compound, method, mean lattice thermal conductivity at 300 K [W/(m K)], mean lattice thermal conductivity at 300 K with a single isotope of each element [W/(m K)]
L21 TaFe₂Al, PET-OMat-S (machine-learned potential), 29.24, 29.60